First-principles data

formula	space group	functional	result
AlRhMoNb	P4mm, #99	OFR2	unit cell volume (4 atoms) 60.92 Å³
LiRbF₂	Cmcm, #63	DFT-r2SCAN	unit cell volume 242.8 Å³; number of formula units Z 4; volume per atom 15.17 Å³